Formula; Space group; System; Theory; Remark; Result; observed
Sr3PdSn3Ge2; P-62m; -; r²SCAN; -; "unscreened Drude plasma energy 3.84 eV; lowest principal unscreened plasma frequency 3.38 eV; lowest plasmon energy 12.35 eV; negative of the ratio of the real to the imaginary part of the permittivity at 633 nm 0.23; absorptance averaged over the solar spectrum in the opaque limit 44 %; VLT (10 nm film) 27 %"; -
CoSc2TiO6; R3, No. 146; -; r2SCAN+U; -; separation of the two highest valence bands in the VBM spin channel 0.00 eV; -
MoRh3Al2; P4/mmm; +0.75% uniaxial strain along [001]; r²SCAN; doubtful: the average over energy may be far from the value at the Fermi level itself, and can even change the other way; electronic density of states near the Fermi level (within about 0.2 eV) 0.371 states/eV per atom; -
K4AuCuAsP; Cm; at 3 GPa; N12; doubtful; hole effective mass m_h* harmonically averaged over directions 2.218 mₑ; -
LaY3O6; Ia-3, No. 206; O 1s level; HSE06; -; core-level-to-VBM binding energy difference 526.02 eV; -
B6NP5; P3m1, No. 156; -; PET-MAD-S 1.6 (machine-learned potential); -; "C44 146.4 GPa; Hill-averaged Poisson ratio 0.194; empirically estimated Vickers hardness 21.30 GPa; longitudinal sound speed in the polycrystalline material 11.13 km/s; v_t (polycrystal) 6.857 km/s; elastic Debye temperature θ_D 1020 K"; -
Ca2Cu3ZnGe4; P-4m2, No. 115; -; r²SCAN; -; "Drude plasma energy ħΩ_p 5.21 eV; rms electron group velocity at E_F 7.63 ×10⁵ m/s; ρ·λ 14.3 ×10⁻¹⁶ Ω m²; smallest intraband plasma frequency 3.94 eV; maximum plasma frequency 5.74 eV; ρλ product along the best axis 11.9 ×10⁻¹⁶ Ω m²"; -
YInO3; Pnma, No. 62; at a pressure of 3 GPa; PBEsol; -; "orientationally averaged electronic relative permittivity ε_r,∞ 4.641; direction-averaged n(0) 2.154"; -
tetragonal Mo5Si3(110)/orthorhombic Sn2S3(001) interface; -; -; r2SCAN+rVV10; -; "shortest interfacial contact distance 2.27 Å; potential step due to the interface dipole -0.35 eV"; -
BiGa2O4; I41/amd, No. 141; -; r²SCAN; -; V/N 16 Å3/atom; -
MgTiPt2Sb2; I-42d, No. 122; -; r²SCAN; -; average electron effective mass 1.10 mₑ; -
Ca3Pd7Zn2; R-3m, No. 166; -; r²SCAN; -; "ħω_p 3.4 eV; Fermi-surface rms of the electron group velocity 0.50 ×10⁶ m/s; electronic density of states N(E_F) for both spin directions 0.33 per eV per atom; λ_ep 0.17; electron–phonon transport coupling constant λ_tr 0.17; energy below which phonons contribute 50% of the transport coupling constant λ_tr 12 meV"; -
Ca[B(OH)4]2; P-1, No. 2; -; r2SCAN+rVV10 shifted to the HSE06 gap; -; "principal refractive index at 589 nm (5° from a) 1.57; principal refractive index at 589 nm (axis inclined 43° to c) 1.58; n (λ = 589 nm, E at 28° to b) 1.60"; -
Rb4Ce3PuS8; R-3m, No. 166; -; r2SCAN+rVV10; -; "absolute value of the spin moment μ_S at the Ce site (SOC included) 0.98 μB; absolute value of the spin moment μ_S at the Pu site (SOC included) 4.57 μB; total spin moment (SOC included) 7.82 μB per formula unit"; -
InxGa1−xP (x = 0.125)/Al0.25Ga0.75As0.0625P0.9375 heterojunction, coherently strained to (001)-oriented GaP; -; -; HSE06 with spin–orbit coupling; -; "conduction band offset E_c(Al0.25Ga0.75As0.0625P0.9375) − E_c(In0.125Ga0.875P) -0.102 eV; valence band offset E_v(In0.125Ga0.875P) − E_v(Al0.25Ga0.75As0.0625P0.9375) 0.157 eV; theoretical band gap E_g of In0.125Ga0.875P 2.106 eV; theoretical band gap E_g of Al0.25Ga0.75As0.0625P0.9375 2.161 eV"; -
wurtzite MgSe; P63mc, No. 186; -; r2SCAN+rVV10; -; "ΔE_hull 19 meV atom⁻¹; E_coh per atom 3.71 eV/atom; ρ 3.29 g/cm3"; MgSe (phase not stated): cohesive energy = 662 kJ/mol, or 3.43 eV per atom (heats of formation), density = 4.21 g/cm³
KNa2MgH5; Immm; -; r²SCAN; -; "m_h* (∥ b) 0.75 mₑ; m_h* (∥ c) 1.1 mₑ; hole effective mass along the a axis 2.4 mₑ"; -
Fe4Pt5; I4/mmm; -; r²SCAN; -; "d ln μ/d ln V of the magnetic moment μ 0.62; bulk modulus (K) 210 GPa"; -
Mg2HgCdS4; I-42m, No. 121; iron substitutional on magnesium (Fe(Mg)); r2SCAN with HSE06 band edges; further charges may be stable; "ZPL position for hole capture by a center of charge 0 1.44 eV; lattice relaxation energy for hole capture by the 0 charge state 0.32 eV; average phonon energy ⟨ħω⟩ for hole trapping at a defect of charge 0 33 meV; lower bound on the electron–phonon coupling strength (Huang–Rhys S) for hole capture at defect charge 0 9.8; classical energy barrier for hole capture by multiphonon emission at charge 0 0.96 eV; emission peak energy for radiative hole capture in charge state 0 1.11 eV"; -
Ni4As3Se5; R3, No. 146; -; HSE06; -; theoretical bandgap 0.0 eV; -
IrI3; R-3; -; r2SCAN+rVV10; -; "ρ 7.262 g/cm3; avg. NN distance r_NN 2.670 Å; cell length a 6.826 Å; c-axis lattice parameter 19.48 Å; mean distance d_avg of the 6 nearest atoms from the Ir site 2.673 Å"; IrI3 (monoclinic, C2/m): density = 7.4 g/cm³
Cd3PuO6; R-3, No. 148; -; r2SCAN shifted to the HSE06 gap; -; "zero-frequency electronic refractive index 2.17; ε_∞ 4.71; index of refraction n for 589 nm light 2.30; zero-frequency electronic birefringence Δn(0) 0.021; double refraction for 589 nm light 0.026; direct-transition absorption onset at α = 1 × 10⁴ cm⁻¹ 2.58 eV"; -
Ga3AlPAs3; R3m; at 4 GPa; HSE06; -; "cell length a 3.917 Å; c-axis lattice parameter 38.40 Å; ρ 4.801 g/cm3; avg. NN distance r_NN 2.385 Å; shortest bond length from As to its first coordination sphere 2.406 Å; longest As–X distance (X = first-shell neighbor) 2.423 Å"; -
MgNi2Zn; I4/mmm, No. 139; -; r²SCAN; -; "ε_1 at 633 nm -8.1; imaginary part of the dielectric constant at a wavelength of 633 nm 14"; -